* BaMnB2O5 (space group P21/c): r²SCAN+U and HSE06 strongest infrared line 1113 cm-1, strongest infrared line's intensity 1530 km/mol, total infrared intensity 6690 km/mol, highest polar longitudinal frequency 1470 cm-1
* BiZnO3 (space group R3): DFT (r2SCAN) strongest infrared line 244 cm-1, strongest infrared line's intensity 1155 km/mol, total infrared intensity 4050 km/mol, highest polar longitudinal frequency 587 cm-1
* La2ScAlS6 (space group P21/c, no. 14): DFT (r2SCAN) strongest infrared line 219 cm-1, strongest infrared line's intensity 1317 km/mol, total infrared intensity 7640 km/mol, highest polar longitudinal frequency 410 cm-1
* CuFe2F8·2H2O (space group C2/c, no. 15): r²SCAN+U and HSE06 strongest infrared line 3452 cm-1, strongest infrared line's intensity 2117 km/mol, total infrared intensity 10100 km/mol, highest polar longitudinal frequency 3589 cm-1
* CuSO4·H2O (space group P-1, no. 2): r²SCAN and HSE06 strongest infrared line 3319 cm-1, strongest infrared line's intensity 1544 km/mol, total infrared intensity 7668 km/mol, highest polar longitudinal frequency 3491 cm-1
* Eu2(C2O4)(HPO3)2·4H2O (space group P-1): r²SCAN and HSE06 strongest infrared line 3347 cm-1, strongest infrared line's intensity 3680 km/mol, total infrared intensity 24744 km/mol, highest polar longitudinal frequency 3679 cm-1
* PtSeS (space group P21/m, no. 11): r²SCAN+rVV10 and r²SCAN strongest infrared line 281 cm-1, strongest infrared line's intensity 184 km/mol, total infrared intensity 377 km/mol, highest polar longitudinal frequency 330 cm-1
* CaInF3 (space group R3m, no. 160): DFT (r2SCAN) strongest infrared line 203 cm-1, strongest infrared line's intensity 461 km/mol, total infrared intensity 1558 km/mol, highest polar longitudinal frequency 437 cm-1
* Sn(SO3)2 (space group P21/c, no. 14): DFT (r2SCAN) strongest infrared line 847 cm-1, strongest infrared line's intensity 1873 km/mol, total infrared intensity 6963 km/mol, highest polar longitudinal frequency 1048 cm-1
* Zn4In2O7 (space group P63/mmc, no. 194): DFT (r2SCAN) strongest infrared line 321 cm-1, strongest infrared line's intensity 3132 km/mol, total infrared intensity 7182 km/mol, highest polar longitudinal frequency 759 cm-1
* MnPO3F·2H2O (space group P-1, no. 2): r²SCAN+U+rVV10 and HSE06 strongest infrared line 3338 cm-1, strongest infrared line's intensity 1431 km/mol, total infrared intensity 8397 km/mol, highest polar longitudinal frequency 3672 cm-1
* CaYAuTe3 (space group P21/m, no. 11): r²SCAN+rVV10 and r²SCAN strongest infrared line 159 cm-1, strongest infrared line's intensity 517 km/mol, total infrared intensity 1517 km/mol, highest polar longitudinal frequency 201 cm-1
* CaAl2SiO6 (space group C2, no. 5): DFT (r2SCAN) strongest infrared line 951 cm-1, strongest infrared line's intensity 791 km/mol, total infrared intensity 7393 km/mol, highest polar longitudinal frequency 1074 cm-1
* HfFeRuSi (space group F-43m, no. 216): DFT (r2SCAN) strongest infrared line 217 cm-1, strongest infrared line's intensity 2162 km/mol, total infrared intensity 4340 km/mol, highest polar longitudinal frequency 338 cm-1
* RbCaAs (space group P4/nmm, no. 129): r²SCAN+rVV10 and r²SCAN strongest infrared line 194 cm-1, strongest infrared line's intensity 358 km/mol, total infrared intensity 504 km/mol, highest polar longitudinal frequency 234 cm-1
* AgBi2Se3F (space group P21/m, no. 11): DFT (r2SCAN) strongest infrared line 67 cm-1, strongest infrared line's intensity 634 km/mol, total infrared intensity 3938 km/mol, highest polar longitudinal frequency 260 cm-1
* double perovskite Ca3ReO6: PBEsol+U strongest infrared line 535 cm-1, strongest infrared line's intensity 1149 km/mol, total infrared intensity 10397 km/mol, highest polar longitudinal frequency 727 cm-1
* CaScF5 (space group Immm, no. 71): DFT (r2SCAN) strongest infrared line 491 cm-1, strongest infrared line's intensity 843 km/mol, total infrared intensity 2749 km/mol, highest polar longitudinal frequency 669 cm-1
* Rb2FeF5 (space group Pnma, no. 62): r²SCAN+U and HSE06 strongest infrared line 470 cm-1, strongest infrared line's intensity 330 km/mol, total infrared intensity 1817 km/mol, highest polar longitudinal frequency 568 cm-1
* α-PtO2 (space group P63mc, no. 186): r²SCAN+rVV10 and r²SCAN strongest infrared line 565 cm-1, strongest infrared line's intensity 730 km/mol, total infrared intensity 1472 km/mol, highest polar longitudinal frequency 651 cm-1
* Mg3V2O8 (space group Cmce): DFT (r2SCAN) strongest infrared line 839 cm-1, strongest infrared line's intensity 1767 km/mol, total infrared intensity 10016 km/mol, highest polar longitudinal frequency 959 cm-1
* K2AlF5·H2O (space group Cmcm, no. 63): DFT (r2SCAN) strongest infrared line 3617 cm-1, strongest infrared line's intensity 788 km/mol, total infrared intensity 3831 km/mol, highest polar longitudinal frequency 3638 cm-1
* Ba3Sb2P (space group P-62m): r²SCAN+rVV10 and r²SCAN strongest infrared line 182 cm-1, strongest infrared line's intensity 417 km/mol, total infrared intensity 1091 km/mol, highest polar longitudinal frequency 203 cm-1
* Rb3Al2(PO4)3 (space group Cmc21, no. 36): DFT (r2SCAN) strongest infrared line 939 cm-1, strongest infrared line's intensity 1945 km/mol, total infrared intensity 11572 km/mol, highest polar longitudinal frequency 1232 cm-1